Calculated properties

Calculations on monoclinic LiPbBr$_{3}$ (P2$_{1}$/m) with GGA-PBEsol yield a mean high-frequency relative permittivity of 4.045 and a directionally averaged long-wavelength refractive index of 2.011.
Calculations on rhombohedral ordered ZnS$_{0.2}$Se$_{0.8}$ (R3m) with GGA-PBEsol (remark: doubtful) yield a mean high-frequency relative permittivity of 7.164 and a directionally averaged long-wavelength refractive index of 2.677.
Calculations on orthorhombic InGaSSe (Pmn2$_{1}$) with HLE16 yield a mean high-frequency relative permittivity of 8.398 and a directionally averaged long-wavelength refractive index of 2.898.
Calculations on monoclinic MgCdSeTe (Cc) with r2SCAN+D4 yield a mean high-frequency relative permittivity of 5.653 and a directionally averaged long-wavelength refractive index of 2.378.
With GGA-PBEsol, we obtain for AlInGa4P2As4 (C222) (remark: doubtful) a mean high-frequency relative permittivity of 12.18 and a directionally averaged long-wavelength refractive index of 3.490.
With GGA-PBEsol, we obtain for Cs2CAs2 (C2/m) a mean high-frequency relative permittivity of 4.311 and a directionally averaged long-wavelength refractive index of 2.076.
With EV93, we obtain for LiYS2 (I-42d) a mean high-frequency relative permittivity of 3.964, a directionally averaged long-wavelength refractive index of 1.991 and a n$_{e}$ − n$_{o}$ of 0.056.
Calculations on SrCaCl2Br2 (P-1) with r2SCAN meta-GGA yield a mean high-frequency relative permittivity of 2.915 and a directionally averaged long-wavelength refractive index of 1.707.
Calculations on hexagonal Mg$_{6}$SeS$_{5}$ (P$\bar{6}$2m) with HLE16 yield a mean high-frequency relative permittivity of 4.674, a directionally averaged long-wavelength refractive index of 2.162 and a n$_{e}$ − n$_{o}$ of -0.013.
With EV93, we obtain for BaMgPH (P63mc) (-3% biaxial strain in the (0001) plane) a mean high-frequency relative permittivity of 6.143 and a directionally averaged long-wavelength refractive index of 2.478.
Calculations on monoclinic K$_{2}$ScSbTe$_{4}$ (P2/m) with GGA-PBEsol (remark: doubtful) yield a mean high-frequency relative permittivity of 10.74 and a directionally averaged long-wavelength refractive index of 3.277.
With GGA-PBEsol, we obtain for monoclinic Cu$_{2}$Al$_{2}$SSe$_{3}$ (C2) (remark: doubtful) a mean high-frequency relative permittivity of 7.958 and a directionally averaged long-wavelength refractive index of 2.821.
With GGA-PBEsol, we obtain for tetragonal Zn$_{4}$SSe$_{2}$Te (I$\bar{4}$2m) (remark: doubtful) a mean high-frequency relative permittivity of 7.592, an average lattice thermal conductivity at 300 K of 11.82 W/m-K, a κ$_{lat}$ ⊥ c at 300 K of 11.81 W/m-K, a lattice contribution to the c-axis thermal conductivity at 300 K of 11.85 W/m-K, a directionally averaged lattice thermal conductivity at 300 K without isotope scattering of 12.30 W/m-K and a directionally averaged long-wavelength refractive index of 2.755.
Calculations on orthorhombic ordered Cs$_{0.5}$Rb$_{0.5}$O (C222$_{1}$) with r2SCAN+D3(BJ)-ATM yield a mean high-frequency relative permittivity of 2.848 and a directionally averaged long-wavelength refractive index of 1.688.
Calculations on Sr3Ti2ZrO9 (P-3m1) (+2.4% biaxial strain in the (0001) plane, other dimensions held) with r2SCAN+D3(BJ)-ATM yield a mean high-frequency relative permittivity of 5.115, a directionally averaged long-wavelength refractive index of 2.262 and a n$_{e}$ − n$_{o}$ of -0.024.
Calculations on tetragonal LiSrP (P4/nmm) with GAM (remark: doubtful) yield a mean high-frequency relative permittivity of 8.121 and a directionally averaged long-wavelength refractive index of 2.850.